When dolomite-type SrB2SnO6 (R-3) is calculated with r2SCAN, the volume of the unit cell (hexagonal axes, 30 atoms) is 359.0 Å³.
When Mg2Zn2TeSe3 (#160) is calculated with PBE, the unit-cell volume (hexagonal axes) is 664.5 Å³ and the number of formula units Z is 3.
When RbSbTeO6 (Imma) is calculated with r2SCAN, the unit cell volume is 526.3 Å³ and the number of atoms in the cell is 36.
We ran r2SCAN+rVV10 on ThS2O7(SO4) (C2) and found that its volume of the conventional unit cell (30 atoms) is 390.6 Å³.
When eta-TiNi3 (P63/mmc) is calculated with optB88-vdW, the cell volume (Z = 4) is 186.7 Å³.
When FeWCl6 (#51) is calculated with r2SCAN+U+rVV10, the cell volume is 393.6 Å³ and the number of formula units Z is 2.
When AlCu (#12) is calculated with PBE, the unit-cell volume is 110.1 Å³, the number of atoms in the cell is 8 and the volume per atom is 13.77 Å³.
When AlGa3PAs2Sb (#1) is calculated with PET-OMAD-S (machine-learned potential), the unit-cell volume is 187.3 Å³, the number of formula units Z is 1 and the volume per atom is 23.41 Å³.
When Ba2AlTaO6 (#123) is calculated with PBE, the volume of the conventional unit cell is 132.3 Å³ and the number of atoms in the cell is 10.
When WMo3N4 (#164) is calculated with r2SCAN, the volume of the unit cell is 80.08 Å³, the number of formula units Z is 1 and the volume per atom is 10.01 Å³.
We ran HSE06 on Hf3TaN (#221) and found that its unit cell volume is 88.22 Å³ and its number of formula units Z is 1.
When wurtzite ZnS is calculated with rVV10, the conventional cell volume is 81.43 Å³ and the number of atoms in the cell is 4.